DFT results

crystal  space group  method  result
BaGaWO5  C2/c, #15  r2SCAN+U shifted to the HSE06 gap  refractive index at long wavelengths 2.23; electronic permittivity 4.98; refractive index at 589 nm 1.86; birefringence at long wavelengths 0.357; birefringence at 589 nm 0.953; onset of direct absorption at 1 per μm 1.48 eV
ordered K0.5Li0.5FeCl4  C2/m, #12  r2SCAN+U+rVV10 shifted to the HSE06 gap  refractive index at long wavelengths 1.76; electronic permittivity 3.09; refractive index at 589 nm 1.82; birefringence at long wavelengths 0.036; birefringence at 589 nm 0.044; Abbe number 15
Sr2BeUS5  Cmc21, #36  r2SCAN shifted to the HSE06 gap  refractive index at long wavelengths 2.31; electronic permittivity 5.35; refractive index at 589 nm 2.56; birefringence at long wavelengths 0.240; onset of direct absorption at 1 per μm 1.99 eV
NaNbO2  P63/mmc, #194  r2SCAN shifted to the HSE06 gap  refractive index at long wavelengths 2.70; electronic permittivity 7.29; refractive index at 589 nm 3.07; birefringence at long wavelengths 0.940; birefringence at 589 nm 1.376; onset of direct absorption at 1 per μm 2.41 eV
CaSiAs2  I-42d  r2SCAN shifted to the HSE06 gap  refractive index at long wavelengths 3.06; electronic permittivity 9.37; refractive index at 589 nm 3.52; birefringence at long wavelengths 0.197; birefringence at 589 nm 0.160; onset of direct absorption at 1 per μm 2.37 eV
Ba2SrThSe7  Imm2, #44  r2SCAN+rVV10 shifted to the HSE06 gap  refractive index at long wavelengths 2.46; electronic permittivity 6.03; refractive index at 589 nm 2.68; birefringence at long wavelengths 0.130; birefringence at 589 nm 0.116; onset of direct absorption at 1 per μm 2.22 eV
SrCaHfSnO6  F-43m, #216  r2SCAN shifted to the HSE06 gap  refractive index at long wavelengths 1.92; electronic permittivity 3.68; refractive index at 589 nm 1.95; Abbe number 42; onset of direct absorption at 1 per μm 6.22 eV; calculated onset above band gap 0.71 eV
Ca3MgNp2N6  C2/m  r2SCAN shifted to the HSE06 gap  refractive index at long wavelengths 2.59; electronic permittivity 6.71; refractive index at 589 nm 2.76; birefringence at long wavelengths 0.323; birefringence at 589 nm 0.340; onset of direct absorption at 1 per μm 1.74 eV
KNiFeF6  P312, #149  r2SCAN+U shifted to the HSE06 gap  refractive index at long wavelengths 1.46; electronic permittivity 2.12; refractive index at 589 nm 1.47; birefringence at long wavelengths 0.028; birefringence at 589 nm 0.031; Abbe number 48
RbNiScCl6  P312, #149  r2SCAN+U+rVV10 shifted to the HSE06 gap  refractive index at long wavelengths 1.72; electronic permittivity 2.95; refractive index at 589 nm 1.75; birefringence at long wavelengths 0.024; birefringence at 589 nm 0.028; Abbe number 32
AgCrF6  P-1  r2SCAN+U+rVV10 shifted to the HSE06 gap  refractive index at long wavelengths 1.96; electronic permittivity 3.85; refractive index at 589 nm 2.19; birefringence at long wavelengths 0.204; birefringence at 589 nm 0.275; onset of direct absorption at 1 per μm 2.57 eV
La2ZnCoO6  R-3, #148  r2SCAN+U shifted to the HSE06 gap  refractive index at long wavelengths 2.53; electronic permittivity 6.42; refractive index at 589 nm 2.80; birefringence at long wavelengths 0.039; birefringence at 589 nm 0.052; onset of direct absorption at 1 per μm 2.60 eV
Ba3CoScO6  R-3c, #167  r2SCAN+U shifted to the HSE06 gap  refractive index at long wavelengths 2.06; electronic permittivity 4.24; refractive index at 589 nm 2.11; birefringence at long wavelengths 0.090; birefringence at 589 nm 0.104; Abbe number 29
Pb2As3O6Br  P21/m  r2SCAN shifted to the HSE06 gap  refractive index at long wavelengths 2.04; electronic permittivity 4.17; refractive index at 589 nm 2.10; birefringence at long wavelengths 0.060; birefringence at 589 nm 0.066; Abbe number 24
CoTcO5  C2/c, #15  r2SCAN+U shifted to the HSE06 gap  refractive index at long wavelengths 2.26; electronic permittivity 5.12; refractive index at 589 nm 2.47; birefringence at long wavelengths 0.465; birefringence at 589 nm 0.680; onset of direct absorption at 1 per μm 2.62 eV
RbBe2PuCl8  R-3, #148  r2SCAN+rVV10 shifted to the HSE06 gap  refractive index at long wavelengths 1.68; electronic permittivity 2.83; refractive index at 589 nm 1.70; birefringence at long wavelengths 0.013; birefringence at 589 nm 0.015; Abbe number 55
InSnF5  Immm  r2SCAN shifted to the HSE06 gap  refractive index at long wavelengths 1.62; electronic permittivity 2.64; refractive index at 589 nm 1.66; birefringence at long wavelengths 0.027; birefringence at 589 nm 0.032; Abbe number 24
BaMnFeF7  P21/c, #14  r2SCAN+U shifted to the HSE06 gap  refractive index at long wavelengths 1.60; electronic permittivity 2.55; refractive index at 589 nm 1.64; birefringence at long wavelengths 0.018; birefringence at 589 nm 0.026; Abbe number 11
RbEr2Cu3Se5  Cmcm  r2SCAN shifted to the HSE06 gap  refractive index at long wavelengths 2.69; electronic permittivity 7.25; refractive index at 589 nm 3.01; birefringence at long wavelengths 0.130; birefringence at 589 nm 0.193; onset of direct absorption at 1 per μm 2.42 eV
MgNi2O4  I41/amd, #141  r2SCAN+U shifted to the HSE06 gap  refractive index at long wavelengths 2.39; electronic permittivity 5.71; refractive index at 589 nm 2.81; birefringence at long wavelengths 0.292; birefringence at 589 nm 0.051; onset of direct absorption at 1 per μm 2.20 eV
orthorhombic antiperovskite Ca3GeO  Pnma, #62  r2SCAN shifted to the HSE06 gap  refractive index at long wavelengths 3.46; electronic permittivity 12.0; refractive index at 589 nm 3.39; birefringence at long wavelengths 0.016; birefringence at 589 nm 0.033; onset of direct absorption at 1 per μm 0.70 eV
Li2GeWO6  R3, #146  r2SCAN shifted to the HSE06 gap  refractive index at long wavelengths 2.03; electronic permittivity 4.14; refractive index at 589 nm 2.09; birefringence at long wavelengths 0.179; birefringence at 589 nm 0.201; Abbe number 26
Ag2CuBr3  P3m1, #156  r2SCAN+rVV10 shifted to the HSE06 gap  refractive index at long wavelengths 2.06; electronic permittivity 4.24; refractive index at 589 nm 2.25; birefringence at long wavelengths 0.110; birefringence at 589 nm 0.200; onset of direct absorption at 1 per μm 1.99 eV
CuMn2(PO4)3  P-1  r2SCAN+U shifted to the HSE06 gap  refractive index at long wavelengths 1.94; electronic permittivity 3.76; refractive index at 589 nm 2.04; birefringence at long wavelengths 0.104; birefringence at 589 nm 0.132; onset of direct absorption at 1 per μm 2.41 eV